Calculations on MgCuSn (P63mc) with DFT-r2SCAN yield an absorption of a small sphere in water (400 to 700 nm) of 14 μm²/μm³ and an absorption of a small sphere in water (700 to 1350 nm) of 7.8 μm²/μm³.